DFT results

Within r2SCAN, wurtzite cadmium sulfide (No. 186) is found to have a lightest principal electron mass of 0.16 m₀, an effective electron mass mn* in the direction of largest mass of 0.17 m₀, a splitting between the lowest and next conduction bands at the conduction band minimum of 1.59 eV, a minimum interband spacing to the next-higher band over near-edge electron states of 1.50 eV, an abs(Ec↑ − Ec↓) of 0.00 eV and a mh* along the lightest direction of 1.16 m₀. Experiment gives it an electron mass of 0.204 m_e (wurtzite, 300 K) and a hole mass of 0.8 m_e (300 K).